First-principles data

Formula	Space group	Functional	Bulk modulus B [GPa]
EuIr4B4	P42/n	DFT-r2SCAN	237
Cs2Hg2TeS2	Amm2	r2SCAN+rVV10	13
MgNi2F6	P-31m	r2SCAN+U	109
Zr2VAl3	R-3m	DFT-HSE06	115
CuInTeS	Cc	r2SCAN+rVV10	63
C16H26Cu2N4O12	P-1	r2SCAN+rVV10	20
KGaSe2	C2/c	DFT-PBEsol	16
Fe3B7O13I	R3c	r2SCAN+U	150